Simulation summary

1. ZrHfO₂Se₂ in No. 25, at 2.5 GPa: DFT (PBEsol) longest Se–X distance (X = first-shell neighbor) 2.750 angstrom, volumetric change -2.334 %